Calculated properties

Holes in ordered In0.5Ga0.5N (space group No. 122) was studied in HSE06+SOC, where its Seebeck coefficient at 900 K (doping 1e+18 per cm³) equals 764 μV/K, its Seebeck coefficient at 900 K (doping 1e+19 per cm³) equals 566 μV/K, its Seebeck coefficient at 900 K (doping 1e+20 per cm³) equals 369 μV/K and its Seebeck coefficient at 900 K (doping 1e+21 per cm³) equals 183 μV/K.
Holes in SrB4O7 (space group Pmn21) was studied in HSE06+SOC, where its Seebeck coefficient at 900 K (doping 1e+18 per cm³) equals 846 μV/K, its Seebeck coefficient at 900 K (doping 1e+19 per cm³) equals 647 μV/K, its Seebeck coefficient at 900 K (doping 1e+20 per cm³) equals 449 μV/K and its Seebeck coefficient at 900 K (doping 1e+21 per cm³) equals 250 μV/K.